Computed values

We ran DFT (r2SCAN) on RbMnRuAs2 (#119) and found that its plasma energy ħω_p is 2.96 eV, its Fermi-surface rms average of vF is 3.67 ×10⁵ m/s, its electrical resistivity times electron MFP is 23.2 ×10⁻¹⁶ Ω m², its minimum plasma energy ħω_p is 1.37 eV, its ħω_p (max) is 3.49 eV and its product of bulk resistivity and mean free path (ρ0λ) along the optimal axis is 16.8 ×10⁻¹⁶ Ω m².
We ran DFT (r2SCAN) on Ce4PaS10 (I4/m) and found that its plasma energy ħω_p is 0.37 eV, its Fermi-surface rms average of vF is 0.38 ×10⁵ m/s, its electrical resistivity times electron MFP is 145 ×10⁻¹⁶ Ω m², its minimum plasma energy ħω_p is 0.34 eV, its ħω_p (max) is 0.43 eV and its product of bulk resistivity and mean free path (ρ0λ) along the optimal axis is 115 ×10⁻¹⁶ Ω m².
When Pd6PtAu5 (#71) is calculated with DFT (r2SCAN), the plasma energy ħω_p is 4.43 eV, the Fermi-surface rms average of vF is 3.60 ×10⁵ m/s, the electrical resistivity times electron MFP is 11.4 ×10⁻¹⁶ Ω m², the minimum plasma energy ħω_p is 4.23 eV, the ħω_p (max) is 4.68 eV and the product of bulk resistivity and mean free path (ρ0λ) along the optimal axis is 10.4 ×10⁻¹⁶ Ω m².
When Sr2ScPd4Sb3 (P-4m2) is calculated with DFT (r2SCAN), the plasma energy ħω_p is 3.14 eV, the Fermi-surface rms average of vF is 3.71 ×10⁵ m/s, the electrical resistivity times electron MFP is 19.8 ×10⁻¹⁶ Ω m², the minimum plasma energy ħω_p is 2.56 eV, the ħω_p (max) is 3.39 eV and the product of bulk resistivity and mean free path (ρ0λ) along the optimal axis is 17.2 ×10⁻¹⁶ Ω m².
We ran DFT (r2SCAN) on Ba2Ni5Ge4 (#12) and found that its plasma energy ħω_p is 2.95 eV, its Fermi-surface rms average of vF is 3.28 ×10⁵ m/s, its electrical resistivity times electron MFP is 20.2 ×10⁻¹⁶ Ω m², its minimum plasma energy ħω_p is 1.88 eV, its ħω_p (max) is 3.84 eV and its product of bulk resistivity and mean free path (ρ0λ) along the optimal axis is 12.8 ×10⁻¹⁶ Ω m².
When Ba4AgIn (#15) is calculated with DFT (r2SCAN), the plasma energy ħω_p is 1.33 eV, the Fermi-surface rms average of vF is 1.92 ×10⁵ m/s, the electrical resistivity times electron MFP is 58.3 ×10⁻¹⁶ Ω m², the minimum plasma energy ħω_p is 1.21 eV, the ħω_p (max) is 1.53 eV and the product of bulk resistivity and mean free path (ρ0λ) along the optimal axis is 47.4 ×10⁻¹⁶ Ω m².
When Nb2WCo9 (#123) is calculated with DFT (r2SCAN), the plasma energy ħω_p is 3.57 eV, the Fermi-surface rms average of vF is 3.55 ×10⁵ m/s, the electrical resistivity times electron MFP is 16.3 ×10⁻¹⁶ Ω m², the minimum plasma energy ħω_p is 3.20 eV, the ħω_p (max) is 3.74 eV and the product of bulk resistivity and mean free path (ρ0λ) along the optimal axis is 14.3 ×10⁻¹⁶ Ω m².
We ran DFT (r2SCAN) on SrPt4In6 (#121) and found that its plasma energy ħω_p is 2.46 eV, its Fermi-surface rms average of vF is 3.47 ×10⁵ m/s, its electrical resistivity times electron MFP is 30.6 ×10⁻¹⁶ Ω m², its minimum plasma energy ħω_p is 2.37 eV, its ħω_p (max) is 2.63 eV and its product of bulk resistivity and mean free path (ρ0λ) along the optimal axis is 27.4 ×10⁻¹⁶ Ω m².
We ran DFT (r2SCAN) on VCrPt2 (#123) and found that its plasma energy ħω_p is 4.76 eV, its Fermi-surface rms average of vF is 4.19 ×10⁵ m/s, its electrical resistivity times electron MFP is 9.97 ×10⁻¹⁶ Ω m², its minimum plasma energy ħω_p is 4.52 eV, its ħω_p (max) is 5.22 eV and its product of bulk resistivity and mean free path (ρ0λ) along the optimal axis is 8.85 ×10⁻¹⁶ Ω m².
When ScZr5Zn4 (#123) is calculated with DFT (r2SCAN), the plasma energy ħω_p is 2.13 eV, the Fermi-surface rms average of vF is 2.84 ×10⁵ m/s, the electrical resistivity times electron MFP is 33.4 ×10⁻¹⁶ Ω m², the minimum plasma energy ħω_p is 1.35 eV, the ħω_p (max) is 2.43 eV and the product of bulk resistivity and mean free path (ρ0λ) along the optimal axis is 26.7 ×10⁻¹⁶ Ω m².
When Mg4IrPdIn2 (#187) is calculated with DFT (r2SCAN), the plasma energy ħω_p is 5.61 eV, the Fermi-surface rms average of vF is 7.00 ×10⁵ m/s, the electrical resistivity times electron MFP is 11.8 ×10⁻¹⁶ Ω m², the minimum plasma energy ħω_p is 4.28 eV, the ħω_p (max) is 6.17 eV and the product of bulk resistivity and mean free path (ρ0λ) along the optimal axis is 10.1 ×10⁻¹⁶ Ω m².
When MgPd2Te (#123) is calculated with DFT (r2SCAN), the plasma energy ħω_p is 6.05 eV, the Fermi-surface rms average of vF is 9.06 ×10⁵ m/s, the electrical resistivity times electron MFP is 12.5 ×10⁻¹⁶ Ω m², the minimum plasma energy ħω_p is 5.59 eV, the ħω_p (max) is 6.88 eV and the product of bulk resistivity and mean free path (ρ0λ) along the optimal axis is 9.93 ×10⁻¹⁶ Ω m².
We ran DFT (r2SCAN) on LaAu2GaAl (P4/nmm) and found that its plasma energy ħω_p is 5.03 eV, its Fermi-surface rms average of vF is 6.20 ×10⁵ m/s, its electrical resistivity times electron MFP is 13.1 ×10⁻¹⁶ Ω m², its minimum plasma energy ħω_p is 4.51 eV, its ħω_p (max) is 5.27 eV and its product of bulk resistivity and mean free path (ρ0λ) along the optimal axis is 11.8 ×10⁻¹⁶ Ω m².
We ran DFT (r2SCAN) on Ti6IrZn5 (Cmmm) and found that its plasma energy ħω_p is 2.14 eV, its Fermi-surface rms average of vF is 2.16 ×10⁵ m/s, its electrical resistivity times electron MFP is 24.5 ×10⁻¹⁶ Ω m², its minimum plasma energy ħω_p is 1.92 eV, its ħω_p (max) is 2.47 eV and its product of bulk resistivity and mean free path (ρ0λ) along the optimal axis is 19.3 ×10⁻¹⁶ Ω m².
We ran DFT (r2SCAN) on ZrTaCo2Ir2Zn2 (#115) and found that its plasma energy ħω_p is 3.81 eV, its Fermi-surface rms average of vF is 5.50 ×10⁵ m/s, its electrical resistivity times electron MFP is 19.1 ×10⁻¹⁶ Ω m², its minimum plasma energy ħω_p is 3.52 eV, its ħω_p (max) is 3.95 eV and its product of bulk resistivity and mean free path (ρ0λ) along the optimal axis is 18.5 ×10⁻¹⁶ Ω m².
When Co3Ga2Ge (#65) is calculated with DFT (r2SCAN), the plasma energy ħω_p is 5.51 eV, the Fermi-surface rms average of vF is 6.30 ×10⁵ m/s, the electrical resistivity times electron MFP is 10.5 ×10⁻¹⁶ Ω m², the minimum plasma energy ħω_p is 5.17 eV, the ħω_p (max) is 5.73 eV and the product of bulk resistivity and mean free path (ρ0λ) along the optimal axis is 9.82 ×10⁻¹⁶ Ω m².
We ran DFT (r2SCAN) on La2Cu4InSn3 (P-4m2) and found that its plasma energy ħω_p is 4.48 eV, its Fermi-surface rms average of vF is 6.73 ×10⁵ m/s, its electrical resistivity times electron MFP is 17.2 ×10⁻¹⁶ Ω m², its minimum plasma energy ħω_p is 3.31 eV, its ħω_p (max) is 4.96 eV and its product of bulk resistivity and mean free path (ρ0λ) along the optimal axis is 14.4 ×10⁻¹⁶ Ω m².
We ran DFT (r2SCAN) on La2Mg4NiAu (Amm2) and found that its plasma energy ħω_p is 3.08 eV, its Fermi-surface rms average of vF is 4.13 ×10⁵ m/s, its electrical resistivity times electron MFP is 22.9 ×10⁻¹⁶ Ω m², its minimum plasma energy ħω_p is 2.54 eV, its ħω_p (max) is 3.77 eV and its product of bulk resistivity and mean free path (ρ0λ) along the optimal axis is 16.1 ×10⁻¹⁶ Ω m².
When Li3Ba2CdBi4 (#115) is calculated with r2SCAN+rVV10, the plasma energy ħω_p is 4.45 eV, the Fermi-surface rms average of vF is 16.0 ×10⁵ m/s, the electrical resistivity times electron MFP is 39.6 ×10⁻¹⁶ Ω m², the minimum plasma energy ħω_p is 0.16 eV, the ħω_p (max) is 5.45 eV and the product of bulk resistivity and mean free path (ρ0λ) along the optimal axis is 26.4 ×10⁻¹⁶ Ω m².
We ran DFT (r2SCAN) on Au3Zn (#64) and found that its plasma energy ħω_p is 5.07 eV, its Fermi-surface rms average of vF is 8.99 ×10⁵ m/s, its electrical resistivity times electron MFP is 18.6 ×10⁻¹⁶ Ω m², its minimum plasma energy ħω_p is 4.86 eV, its ħω_p (max) is 5.18 eV and its product of bulk resistivity and mean free path (ρ0λ) along the optimal axis is 17.3 ×10⁻¹⁶ Ω m².
When YNiB4 (#65) is calculated with DFT (r2SCAN), the plasma energy ħω_p is 3.49 eV, the Fermi-surface rms average of vF is 3.59 ×10⁵ m/s, the electrical resistivity times electron MFP is 16.4 ×10⁻¹⁶ Ω m², the minimum plasma energy ħω_p is 2.98 eV, the ħω_p (max) is 4.10 eV and the product of bulk resistivity and mean free path (ρ0λ) along the optimal axis is 12.2 ×10⁻¹⁶ Ω m².
We ran r2SCAN+rVV10 on Ba2Se (#164) and found that its plasma energy ħω_p is 1.14 eV, its Fermi-surface rms average of vF is 1.89 ×10⁵ m/s, its electrical resistivity times electron MFP is 76.0 ×10⁻¹⁶ Ω m², its minimum plasma energy ħω_p is 0.93 eV, its ħω_p (max) is 1.23 eV and its product of bulk resistivity and mean free path (ρ0λ) along the optimal axis is 66.0 ×10⁻¹⁶ Ω m².
When MgZr4Ag (P4/mmm) is calculated with DFT (r2SCAN), the plasma energy ħω_p is 3.31 eV, the Fermi-surface rms average of vF is 3.55 ×10⁵ m/s, the electrical resistivity times electron MFP is 18.0 ×10⁻¹⁶ Ω m², the minimum plasma energy ħω_p is 3.28 eV, the ħω_p (max) is 3.37 eV and the product of bulk resistivity and mean free path (ρ0λ) along the optimal axis is 16.7 ×10⁻¹⁶ Ω m².
We ran DFT (r2SCAN) on Zr2NiC (#63) and found that its plasma energy ħω_p is 3.99 eV, its Fermi-surface rms average of vF is 4.53 ×10⁵ m/s, its electrical resistivity times electron MFP is 15.0 ×10⁻¹⁶ Ω m², its minimum plasma energy ħω_p is 2.33 eV, its ħω_p (max) is 4.76 eV and its product of bulk resistivity and mean free path (ρ0λ) along the optimal axis is 10.9 ×10⁻¹⁶ Ω m².